Simulation summary

r2SCAN+rVV10 gives rhombohedral CdGaSbTe (R3m) a principal EFG component V_zz at the Cd site of -5.86 ×10²¹ V/m², an EFG asymmetry parameter η at the Cd site of 0.00, a principal EFG component V_zz at the Ga site of 3.74 ×10²¹ V/m², an EFG asymmetry parameter η at the Ga site of 0.00, a Ga quadrupolar coupling constant C_Q (absolute value) of 15.5 MHz and a highest Ga NQR frequency of 7.73 MHz.
DFT-r2SCAN gives rhombohedral NaSr3TaS6 (R-3c) a principal EFG component V_zz at the S site of 2.44 ×10²¹ V/m², an EFG asymmetry parameter η at the S site of 0.45, a S quadrupolar coupling constant C_Q (absolute value) of 4.10 MHz and a highest S NQR frequency of 2.12 MHz.
r2SCAN+rVV10 gives trigonal CsTlTiI6 (P312) a principal EFG component V_zz at the Cs site of -0.22 ×10²¹ V/m², an EFG asymmetry parameter η at the Cs site of 0.00, a Cs quadrupolar coupling constant C_Q (absolute value) of 0.018 MHz, a highest Cs NQR frequency of 0.004 MHz, a principal EFG component V_zz at the Tl site of 5.09 ×10²¹ V/m² and an EFG asymmetry parameter η at the Tl site of 0.00.
r2SCAN+rVV10 gives Sr2PdBi2 (C2/m) a principal EFG component V_zz at the Pd site of 3.83 ×10²¹ V/m², an EFG asymmetry parameter η at the Pd site of 0.62, a Pd quadrupolar coupling constant C_Q (absolute value) of 61.1 MHz and a highest Pd NQR frequency of 17.2 MHz.
DFT-r2SCAN predicts that trigonal LaZnAlGe2 (P3m1) has a principal EFG component V_zz at the La site of 1.26 ×10²¹ V/m², an EFG asymmetry parameter η at the La site of 0.00, a La quadrupolar coupling constant C_Q (absolute value) of 6.27 MHz, a highest La NQR frequency of 1.34 MHz, a principal EFG component V_zz at the Zn site of 2.47 ×10²¹ V/m² and an EFG asymmetry parameter η at the Zn site of 0.00.
DFT-r2SCAN predicts that tetragonal NiCu3 (I4/mmm) has a principal EFG component V_zz at the Ni site of -0.28 ×10²¹ V/m², an EFG asymmetry parameter η at the Ni site of 0.00, a Ni quadrupolar coupling constant C_Q (absolute value) of 1.11 MHz and a highest Ni NQR frequency of 0.557 MHz.
r2SCAN+rVV10 predicts that orthorhombic Rb2MnSe2 (Ibam) has a principal EFG component V_zz at the Rb site of -2.35 ×10²¹ V/m², an EFG asymmetry parameter η at the Rb site of 0.15, a Rb quadrupolar coupling constant C_Q (absolute value) of 7.60 MHz, a highest Rb NQR frequency of 3.81 MHz, a principal EFG component V_zz at the Mn site of -1.52 ×10²¹ V/m² and an EFG asymmetry parameter η at the Mn site of 0.16.
r2SCAN+U predicts that trigonal AgCoIrO6 (P-31c) has a principal EFG component V_zz at the Ag site of 3.24 ×10²¹ V/m², a Co quadrupolar coupling constant C_Q (absolute value) of 6.93 MHz and a highest Co NQR frequency of 1.36 MHz.
DFT-r2SCAN gives tetragonal Sm2PdGa12 (P4/nbm) a principal EFG component V_zz at the Pd site of 1.48 ×10²¹ V/m², an EFG asymmetry parameter η at the Pd site of 0.00, a Pd quadrupolar coupling constant C_Q (absolute value) of 23.7 MHz and a highest Pd NQR frequency of 7.10 MHz.
DFT-r2SCAN predicts that La2GaSbO7 (Imma) has a principal EFG component V_zz at the Ga site of -5.40 ×10²¹ V/m², an EFG asymmetry parameter η at the Ga site of 0.32, a Ga quadrupolar coupling constant C_Q (absolute value) of 22.3 MHz, a highest Ga NQR frequency of 11.3 MHz, a principal EFG component V_zz at the Sb site of 12.6 ×10²¹ V/m² and an EFG asymmetry parameter η at the Sb site of 0.19.
DFT-r2SCAN predicts that Au2InSb (P-6m2) has a principal EFG component V_zz at the In site of 6.10 ×10²¹ V/m², an EFG asymmetry parameter η at the In site of 0.00, an In quadrupolar coupling constant C_Q (absolute value) of 114 MHz, a highest In NQR frequency of 19.0 MHz, a principal EFG component V_zz at the Sb site of -3.80 ×10²¹ V/m² and an EFG asymmetry parameter η at the Sb site of 0.00.
DFT-r2SCAN gives monoclinic Ca2LaScS4 (P2/m) a principal EFG component V_zz at the La site of -2.47 ×10²¹ V/m², an EFG asymmetry parameter η at the La site of 0.24, a La quadrupolar coupling constant C_Q (absolute value) of 12.3 MHz, a highest La NQR frequency of 2.62 MHz, a principal EFG component V_zz at the Sc site of -0.40 ×10²¹ V/m² and an EFG asymmetry parameter η at the Sc site of 0.54.
r2SCAN+rVV10 predicts that monoclinic C6H14Mo2N2O8S4Zn (P21) has a principal EFG component V_zz at the Zn site of -5.38 ×10²¹ V/m², an EFG asymmetry parameter η at the Zn site of 0.52, a Zn quadrupolar coupling constant C_Q (absolute value) of 15.9 MHz and a highest Zn NQR frequency of 4.54 MHz.
DFT-r2SCAN predicts that Mn2AsP (P-6m2) has a principal EFG component V_zz at the Mn site of -2.48 ×10²¹ V/m², an EFG asymmetry parameter η at the Mn site of 0.00, a Mn quadrupolar coupling constant C_Q (absolute value) of 19.8 MHz, a highest Mn NQR frequency of 5.94 MHz, a principal EFG component V_zz at the As site of 0.36 ×10²¹ V/m² and an EFG asymmetry parameter η at the As site of 0.08.
DFT-r2SCAN gives tetragonal Ti3RhGa2 (P4/mmm) a principal EFG component V_zz at the Rh site of 3.81 ×10²¹ V/m², an EFG asymmetry parameter η at the Rh site of 0.27, a principal EFG component V_zz at the Ga site of -7.95 ×10²¹ V/m², an EFG asymmetry parameter η at the Ga site of 0.00, a Ga quadrupolar coupling constant C_Q (absolute value) of 32.9 MHz and a highest Ga NQR frequency of 16.4 MHz.
DFT-r2SCAN gives Hf3Zr3FeTe2 (P-62m) a principal EFG component V_zz at the Hf site of -14.0 ×10²¹ V/m², an EFG asymmetry parameter η at the Hf site of 0.47, a Hf quadrupolar coupling constant C_Q (absolute value) of 1138 MHz, a highest Hf NQR frequency of 238 MHz, a principal EFG component V_zz at the Zr site of -8.51 ×10²¹ V/m² and an EFG asymmetry parameter η at the Zr site of 0.73.